DFT results

Crystal  Space group  Theory  Result
BaBi₂O₄  R3̄m  r2SCAN+D3(BJ)  volume of the conventional unit cell (hexagonal axes) 426.6 Å³; number of atoms in the cell 21
Rb₂LiIrO₆  Fm3̄m  PBEsol  volume of the conventional unit cell 543.5 Å³; number of formula units Z 4; volume per atom 13.59 Å³
TlScS₂  P6₃/mmc  r2SCAN+rVV10  volume of the conventional unit cell (Z = 2) 182.4 Å³; volume per atom 22.80 Å³
AlGa₅N₆  P31m  PBE  volume of the conventional unit cell (12 atoms) 139.2 Å³
V2NP  P63/mmc  PET-OMAD-S (machine-learned potential)  volume of the conventional unit cell 85.18 Å³; number of atoms in the cell 8
AlSc2Ga2N5  R-3m  r2SCAN  volume of the conventional unit cell (hexagonal axes) 298.8 Å³; number of atoms in the cell 30
SnGe₃C  Cm  r2SCAN  volume of the conventional unit cell (Z = 4) 398.2 Å³
SnCdSSe  Pm  rev-vdW-DF2  volume of the conventional unit cell 193.2 Å³; number of atoms in the cell 8